DFT results

crystal  symmetry  case  functional  remark  result
2H-molybdenum(IV) sulfide  P6₃/mmc  F interstitial, at the chemical potential limit most favorable to the defect  r²SCAN+rVV10 with HSE06 band edges  further charges may be stable  charge-state +1 formation energy (E_F at the VB maximum) 2.13 eV; charge-state -1 formation energy (E_F at the VB maximum) 2.46 eV
X1 phase yttrium monosilicate  -  H interstitial, at the chemical potential limit most favorable to the defect  r²SCAN with HSE06 band edges  -  charge-state +1 formation energy (E_F at the VB maximum) -2.01 eV; charge-state -1 formation energy (E_F at the VB maximum) 6.30 eV; charge-state -2 formation energy (E_F at the VB maximum) 13.17 eV
trigonal SrZn₂As₂  P-3m1  Li dopant on a Sr site, at the chemical potential limit most favorable to the defect  r²SCAN with HSE06 band edges  -  charge-state 0 formation energy (E_F at the VB maximum) 0.44 eV; charge-state -1 formation energy (E_F at the VB maximum) 0.46 eV
monoclinic Hg₂(AsO₄)F  C2/c  Mo dopant on an As site, at the chemical potentials of the host's decomposition phases  r²SCAN with HSE06 band edges  -  charge-state +1 formation energy (E_F at the VB maximum) -1.19 eV; charge-state 0 formation energy (E_F at the VB maximum) 0.99 eV; charge-state -1 formation energy (E_F at the VB maximum) 3.75 eV
zinc-blende InP  F-43m  interstitial N, in the growth that favours it most  r²SCAN+rVV10 with HSE06 band edges  -  charge-state +1 formation energy (E_F at the VB maximum) 2.85 eV; charge-state 0 formation energy (E_F at the VB maximum) 3.49 eV; charge-state -1 formation energy (E_F at the VB maximum) 4.74 eV
Ca2B6O11  P21/c  V on Ca's site, site 4e at 0.42 0.16 0.64, in the growth that favours it most  r²SCAN with HSE06 band edges  -  charge-state +3 formation energy (E_F at the VB maximum) -2.51 eV; charge-state +2 formation energy (E_F at the VB maximum) -2.28 eV; charge-state +1 formation energy (E_F at the VB maximum) -1.70 eV; charge-state 0 formation energy (E_F at the VB maximum) 0.93 eV; charge-state -1 formation energy (E_F at the VB maximum) 7.07 eV; charge-state -2 formation energy (E_F at the VB maximum) 12.60 eV
cubic ordered Cd₀.₇₅Zn₀.₂₅S  P-43m  Cd on the Zn site, at the chemical potential limit most favorable to the defect  r²SCAN with HSE06 band edges  -  charge-state +2 formation energy (E_F at the VB maximum) 0.78 eV; charge-state 0 formation energy (E_F at the VB maximum) -0.02 eV
tetragonal CuHg₂AlS₄  I-4  Cu on the Al site, at the chemical potential limit most favorable to the defect  r²SCAN with HSE06 band edges  -  charge-state -2 formation energy (E_F at the VB maximum) 2.42 eV
zircon-type yttrium orthovanadate  -  missing vanadium atom, at the chemical potential limit most favorable to the defect  r²SCAN with HSE06 band edges  further charges may be stable  charge-state +3 formation energy (E_F at the VB maximum) 1.48 eV; charge-state +2 formation energy (E_F at the VB maximum) 1.56 eV; charge-state +1 formation energy (E_F at the VB maximum) 3.32 eV; charge-state 0 formation energy (E_F at the VB maximum) 6.30 eV; charge-state -1 formation energy (E_F at the VB maximum) 9.20 eV; charge-state -2 formation energy (E_F at the VB maximum) 13.10 eV
monoclinic LaSiP₃  P2₁/c  O dopant on a P site, Wyckoff site 4e at 0.32, 0.71, 0.74, growth conditions giving the lowest defect formation energy  r²SCAN with HSE06 band edges  further charges may be stable  charge-state +1 formation energy (E_F at the VB maximum) 0.84 eV; charge-state -1 formation energy (E_F at the VB maximum) 3.19 eV
ZnAlSbTe  R3m  Li on Zn's site, in the growth that favours it most  r²SCAN+rVV10 with HSE06 band edges  -  charge-state 0 formation energy (E_F at the VB maximum) 1.07 eV; charge-state -1 formation energy (E_F at the VB maximum) 1.13 eV
pyrite-type ruthenium disulphide  -  Br dopant on a S site, at the chemical potential limit most favorable to the defect  r²SCAN with HSE06 band edges  further charges may be stable  charge-state +1 formation energy (E_F at the VB maximum) 0.65 eV; charge-state 0 formation energy (E_F at the VB maximum) 2.21 eV
stannite Cu₂CdSiTe₄  -  Al dopant on a Si site, at the chemical potential limit most favorable to the defect  r²SCAN+rVV10 with HSE06 band edges  -  charge-state 0 formation energy (E_F at the VB maximum) 0.62 eV; charge-state -1 formation energy (E_F at the VB maximum) 0.66 eV
orthorhombic Sr₂MgSb₂  Cmc2₁  Li dopant on a Sr site, 4a site (0, 0.03, 0), most favorable growth conditions for the defect  r²SCAN+rVV10 with HSE06 band edges  -  charge-state +1 formation energy (E_F at the VB maximum) 2.12 eV; charge-state 0 formation energy (E_F at the VB maximum) 1.47 eV; charge-state -1 formation energy (E_F at the VB maximum) 1.52 eV
stannite Cu2CdSnS4  I-42m  Sn on Cu's site, in the growth that favours it most  r²SCAN with HSE06 band edges  further charges may be stable  charge-state +3 formation energy (E_F at the VB maximum) 0.72 eV; charge-state +2 formation energy (E_F at the VB maximum) 0.76 eV; charge-state +1 formation energy (E_F at the VB maximum) 0.99 eV; charge-state 0 formation energy (E_F at the VB maximum) 2.04 eV
rhombohedral ordered Cd₀.₈Zn₀.₂S  R3m  Al dopant on a Zn site, at the chemical potential limit most favorable to the defect  r²SCAN with HSE06 band edges  -  charge-state +1 formation energy (E_F at the VB maximum) -1.67 eV; charge-state 0 formation energy (E_F at the VB maximum) 0.50 eV
trigonal ordered Mg₀.₂Zn₀.₈S  P3m1  Mg on the Zn site, 1b site at fractional coordinates 1/3, 2/3, 0.1, optimal growth conditions for forming this defect  r²SCAN with HSE06 band edges  -  charge-state 0 formation energy (E_F at the VB maximum) 0.01 eV
rutile zinc difluoride  -  Mg dopant on a Zn site, at the chemical potential limit most favorable to the defect  r²SCAN with HSE06 band edges  Its formation energy is below zero at every Fermi level, so either the crystal takes up this defect in bulk, or a competing phase that would limit it isn't listed  charge-state 0 formation energy (E_F at the VB maximum) -0.11 eV
orthorhombic rubidium cadmium chloride  Pnma  Y dopant on a Cd site, at the chemical potential limit most favorable to the defect  r²SCAN+rVV10 with HSE06 band edges  -  charge-state +1 formation energy (E_F at the VB maximum) -2.99 eV; charge-state 0 formation energy (E_F at the VB maximum) 1.01 eV; charge-state -1 formation energy (E_F at the VB maximum) 5.68 eV
defect chalcopyrite HgAl2Se4  I-4  Mg on Al's site, site 2c at 0 0.5 0.25, in the growth that favours it most  r²SCAN with HSE06 band edges  -  charge-state +3 formation energy (E_F at the VB maximum) 0.96 eV; charge-state +1 formation energy (E_F at the VB maximum) 1.36 eV; charge-state 0 formation energy (E_F at the VB maximum) 1.17 eV; charge-state -1 formation energy (E_F at the VB maximum) 1.83 eV
hexagonal Ca₂CuZn₂P₃  P6₃/mmc  Li dopant on a Ca site, at the chemical potential limit most favorable to the defect  r²SCAN with HSE06 band edges  -  charge-state 0 formation energy (E_F at the VB maximum) 0.25 eV; charge-state -1 formation energy (E_F at the VB maximum) 0.26 eV
hexagonal LaHPo  P-6m2  native Po interstitial, at the chemical potential limit most favorable to the defect  r²SCAN with HSE06 band edges  further charges may be stable  charge-state +4 formation energy (E_F at the VB maximum) 3.78 eV; charge-state +3 formation energy (E_F at the VB maximum) 4.02 eV; charge-state +2 formation energy (E_F at the VB maximum) 4.22 eV; charge-state +1 formation energy (E_F at the VB maximum) 5.12 eV; charge-state 0 formation energy (E_F at the VB maximum) 6.21 eV; charge-state -1 formation energy (E_F at the VB maximum) 7.90 eV
monoclinic Na₂Cu₄S₃  C2/m  F dopant on a S site, most favourable growth environment for this defect, position 4i, (x, y, z) = (0.34, 0, 0.89)  r²SCAN with HSE06 band edges  -  charge-state -1 formation energy (E_F at the VB maximum) 2.25 eV
orthorhombic Na₂AuSb  Cmcm  Mg dopant on a Na site, at the chemical potential limit most favorable to the defect  r²SCAN+rVV10 with HSE06 band edges  further charges may be stable  charge-state +1 formation energy (E_F at the VB maximum) 0.17 eV; charge-state 0 formation energy (E_F at the VB maximum) 0.83 eV